Tm6Ni2Ga (space group Immm); DFT (r2SCAN); R at λ = 450 nm 50 %; R at λ = 550 nm 56 %; R at λ = 633 nm 57 %; R at λ = 650 nm 57 %
Rh2PtInB (space group P4/mmm); DFT (r2SCAN); R at λ = 450 nm 54 %; R at λ = 550 nm 61 %; R at λ = 633 nm 59 %; R at λ = 650 nm 58 %
LaPd6Au6 (space group Immm); DFT (r2SCAN); R at λ = 450 nm 49 %; R at λ = 550 nm 52 %; R at λ = 633 nm 57 %; R at λ = 650 nm 57 %
Mn2AsP (space group Pmma); DFT (r2SCAN); R at λ = 450 nm 40 %; R at λ = 550 nm 53 %; R at λ = 633 nm 57 %; R at λ = 650 nm 58 %
MgGaAl (space group F-43m); DFT (r2SCAN); R at λ = 450 nm 76 %; R at λ = 550 nm 61 %; R at λ = 633 nm 56 %; R at λ = 650 nm 56 %
Ca2CuAu4Si3 (space group P-4m2); DFT (r2SCAN); R at λ = 450 nm 54 %; R at λ = 550 nm 50 %; R at λ = 633 nm 55 %; R at λ = 650 nm 56 %
Pt5Ag2ZnB2 (space group P4/mbm); DFT (r2SCAN); R at λ = 450 nm 51 %; R at λ = 550 nm 53 %; R at λ = 633 nm 56 %; R at λ = 650 nm 57 %
IrCu2 (space group P-3m1); DFT (r2SCAN); R at λ = 450 nm 61 %; R at λ = 550 nm 67 %; R at λ = 633 nm 69 %; R at λ = 650 nm 68 %